We ran rev-vdW-DF2 on AuSe6Br2 (P-1) and found that its conventional cell volume is 238.3 Å³ and its number of atoms in the cell is 9.

When Zr3CN2 (Immm) is calculated with LDA, the conventional cell volume (12 atoms) is 143.8 Å³.

We ran r2SCAN on Al2TaC2 (C2/c) and found that its conventional cell volume is 234.5 Å³ and its number of formula units Z is 4.

When Bi3Rh3W5O24 (P1) is calculated with r2SCAN, the conventional cell volume is 444.9 Å³ and the number of formula units Z is 1.